Calculated properties

Task: estimate the HSE06+SOC result for electrons in hexagonal SnNb$_3$S$_6$ (tin niobium sulfide) in P6$_3$22, no. 182.
Answer: S at carrier concentration 1e+18 cm⁻³ and T = 600 K 23 uV/K, S at carrier concentration 1e+19 cm⁻³ and T = 600 K 23 uV/K, S at carrier concentration 1e+20 cm⁻³ and T = 600 K 24 uV/K and S at carrier concentration 1e+21 cm⁻³ and T = 600 K 29 uV/K

Q: What does r²SCAN give for monoclinic Ba-Mg-Zn compound Ba$_3$Mg$_2$Zn$_4$ in C2/m, no. 12?
A: The G-modulus is 10.2 GPa, the elastic modulus (E) is 27.1 GPa, the Poisson's ratio (μ) is 0.33, the mass density is 4.31 g cm⁻³, the incompressibility K is 26.0 GPa and the universal elastic anisotropy index is 2.8.

Q: What does r2SCAN+U give for FeTiRuO6 in P-31c?
A: The compression modulus is 195 GPa.

Q: What does r2SCAN+SOC give for Rh2VSi in I4/mmm?
A: The orbital moment μ$_L$ of Rh for spins parallel to the c axis is -0.001 μ_B, the Rh orbital moment for magnetization along the a axis is -0.003 μ_B and the V orbital moment for magnetization along the a axis is 0.003 μ_B.

Q: What does PET-OMAD-S (machine-learned potential) give for SnTe in P63/mmc?
A: The total energy with respect to the NaCl-type structure is 167.6 meV/atom.

Task: estimate the HSE06 result for BaSrCrTaO6 in F-43m (at 6 GPa) (remark: not the ground state).
Answer: maximum site-projected spin moment 2.549 μ_B

Q: What does vdW-DF3-opt2 give for the (10$\bar{1}$0) surface of trigonal AlSiO$_3$ in P$\bar{3}$1m, no. 162 (4.1 Å thick layer)?
A: The VBM depth below vacuum is 5.90 eV.

Task: estimate the PET-OMat-S (machine-learned potential) result for rhombohedral Ca$_2$BiBr (calcium bismuth bromide) in R$\bar{3}$m, no. 166 (ε_[0001] = +2%, uniaxial).
Answer: cell volume per atom 34.2 Å3/atom

Q: What does r2SCAN+U+rVV10 give for trigonal YAgMnCl$_6$ (yttrium silver manganese chloride) in P$\bar{3}$1c, no. 163?
A: The m$_n$* parallel to the (001) plane is 1.6 m0 and the m$_e$* along c is 1.5 m0.

Task: estimate the r²SCAN result for orthorhombic Na$_3$VOS$_3$ in Pnma, no. 62.
Answer: static relative permittivity 8.1

Q: What does r2SCAN shifted to the HSE06 gap give for monoclinic Na$_3$Sc$_2$NpS$_6$ (sodium scandium neptunium sulfide) in C2/m, no. 12?
A: The theoretical absorption edge offset above E$_g$ is 0.14 eV, the E$_{onset}$ (direct absorption, α = 10/μm) is 2.19 eV, the absorption coefficient at 589 nm from direct transitions is 6.0 per μm and the photovoltaic efficiency limit of a 0.5 μm film from direct optical transitions is 22.0 %.

Task: estimate the r²SCAN result for the SmAu₃Al₇ (0001) surface in R3̄c, rhombohedral (outermost layer a half layer of Sm, subsurface 3 Al).
Answer: scalar surface stress ½ Tr f (positive if tensile) 1.2 N/m

Task: estimate the r2SCAN+rVV10 result for NaBiSn2Br8 in P2/m.
Answer: m$_e$* (DOS) 1.7 m0, CB effective density of states at 300 K 5.5e+19 cm⁻³, CB1–CB2 separation 0.04 eV, hole effective mass m$_p$* 0.71 m0, hole density-of-states effective mass 0.83 m0 and effective density of states at the valence band edge at 300 K 1.9e+19 cm⁻³

Task: estimate the r2SCAN with HSE06 band edges result for the point defect Si$_\text{Al}$ in calcium ferrite-type MgAl$_2$O$_4$ (Wyckoff 4c, x = 0.09, y = 0.25, z = 0.9, in the chemical potential limit that most favors the defect).
Answer: charge-state +1 formation energy (E$_F$ at the VB maximum) -3.06 eV and charge-state -1 formation energy (E$_F$ at the VB maximum) 9.93 eV

Q: What does r²SCAN give for TiMnCoGa in Pmmm?
A: The Drude plasma energy ħΩ_p is 1.91 eV, the v$_F$,rms is 2.66 ×10⁵ m/s, the λ × ρ$_0$ is 38.4 ×10⁻¹⁶ Ω m², the minimum plasma frequency is 1.64 eV, the max. plasma freq. is 2.22 eV and the ρ$_{0λ}$ along the best axis is 29.4 ×10⁻¹⁶ Ω m².

Task: estimate the r2SCAN shifted to the HSE06 gap result for monoclinic Cm(HF)(BF$_4$)$_2$F in P2$_1$/m, no. 11.
Answer: E$_{onset}$ (direct absorption, α = 1/μm) 7.95 eV, theoretical absorption edge offset above E$_g$ 0.03 eV, E$_{onset}$ (direct absorption, α = 10/μm) 8.16 eV, absorption coefficient at 589 nm from direct transitions 0.00 per μm and photovoltaic efficiency limit of a 0.5 μm film from direct optical transitions 0.0 %

Q: What does HSE06 give for tetragonal BeCu$_2$I$_4$ (beryllium copper iodide) in I$\bar{4}$2m, no. 121?
A: The cell volume per atom is 30.5 Å3/atom.

Q: What does MS2 give for cubic Nb-Pt compound NbPt$_3$ in Pm$\bar{3}$m, no. 221?
A: The DOS within ~0.2 eV of E$_F$ is 1.324 states/eV per atom and the average electron speed at the Fermi level is 2.535 10⁵ m/s.

Q: What does r²SCAN give for orthorhombic Cr-Ni-Rh compound Cr$_2$NiRh in Pmmn, no. 59?
A: The Cr–Ni nearest-neighbor distance is 2.58 Å and the Cr–Rh nearest-neighbor distance is 2.59 Å.

Q: What does r2SCAN+U shifted to the HSE06 gap give for tetragonal Fr$_2$MnF$_4$ (francium manganese fluoride) in I4/mmm, no. 139?
A: The long-wavelength index of refraction is 1.60, the ion-clamped dielectric constant is 2.57, the refractive index at 589 nm is 1.62, the static electronic birefringence is 0.000, the birefringence Δn at 589 nm is 0.000 and the Abbe no. is 69.

Task: estimate the r²SCAN result for ScO in R-3m.
Answer: luminous transmittance T$_{lum}$ for a 10 nm thin film 54 %, hyperbolic bandwidth 0.06 eV and interband ε$_2$ averaged over 800–2500 nm 13

Task: estimate the LDA result for tetragonal AgMg$_2$GaO$_4$ (silver magnesium gallium oxide) in I$\bar{4}$2m, no. 121 (under +2.25% shear between [001] and [100]).
Answer: theoretical E$_{gap}$ 0.85 eV

Q: What does r2SCAN+SOC give for hexagonal CaMnO$_3$ (calcium manganese oxide) in P6$_3$22, no. 182?
A: The MCA constant is -0.41 MJ/m³ and the magnetic anisotropy energy (MAE) is -0.16 meV per magnetic atom.

Q: What does r2SCAN+U give for monoclinic Ca$_6$AlCr$_3$Si$_6$O$_{24}$ in C2/c, no. 15?
A: The formation energy from the elements is -3.21 eV atom⁻¹.